DFT results

rock-salt CaSe in Fm3̄m, #225, (210) face, terminated by a half layer of CaSe over CaSe / r²SCAN+rVV10 / outward relaxation of surface Ca atoms relative to the slab center: -0.13 Å / outward relaxation of surface Se atoms relative to the slab center: 0.07 Å
LaYB₂O₆ in P2₁/c, #14, temperature: 300 / Boltzmann equation in r²SCAN / isotropic average of the lattice thermal conductivity tensor at 300 K (Boltzmann transport, r2SCAN meta-GGA): 1.70 W/m-K / κph anisotropy ratio (max/min, 300 K, r2SCAN-BTE): 1.21 / mean fractional phonon linewidth ⟨Γ/ω⟩ at T = 300 K from r²SCAN: 3.4 % / proportion of κL due to wave-like phonon tunnelling at 300 K (Boltzmann equation, r2SCAN): 29.88 %